Compound; Space group; Theory; Remark; Magnetic moment [μB per formula unit]
HfSb2; Cmcm; r2SCAN+rVV10; -; 0.00
Ge1 S4 Th5; I4/mmm; GGA-PBE; -; 0.00
Hg3 O4 V1; P-3; r2SCAN+U; -; 0.00
Co4 Pd3; I4/mmm; r²SCAN; -; 8.7
Ge2 Se1 Te2; Fdd2; r2SCAN+rVV10; -; 0.00
Ga3 Li1 Na2 Te6; Fdd2; r2SCAN+rVV10; -; 0.00
ScTi2AlGe; I4/mmm; GGA-PBE; -; 0.00
Al1 Ga1 Mn2 Pb2; P4mm; SCAN; another spin order may be lower; 7.2
BaSm2O3; P-3m1; GGA-PBEsol; another spin order may be lower; 11.48
IrPt2Fe; Pmmm; HSE; not the ground state; 5.55
Fe3 Sn7; Im-3m; r²SCAN; -; 0.00
Al1 C6 Cs2 Mn1 N6; Fm-3m; r2SCAN+rVV10; -; 0.00
Cr4 Mg1 Mn1 Se8; F-43m; B3PW91; -; 17.00
fluorite-type RhH2; -; r²SCAN; -; 0.00
SmSeF; P4/nmm; GGA-PBEsol; another spin order may be lower; 5.08
BaPtAs; P63/mmc; r2SCAN+rVV10; -; 0.00